Cu3 Sb1 Te4 in I-42m, under biaxial strain of +3% in the (001) plane by DFT (r2SCAN) => out-of-plane strain normal to (001) -3.683 %
C₅H₃AgN₆ in P2₁/c by r2SCAN+rVV10 => hole mass along the b-axis 1.7 m_e, valence-band hole effective mass at an angle of 5° to the reciprocal axis c* 2.4 m_e, m* of holes at 5° from the a-axis 5.2 m_e
ordered In₀.₅Ga₀.₅P₀.₅Sb₀.₅ in R3m by DFT (r2SCAN) => formation enthalpy -0.17 eV/atom
full-Heusler Fe₂MnSi by DFT (r2SCAN) => color coordinate L* 76, CIE 1976 a* coordinate 2, yellowness (b*) -4, C* 4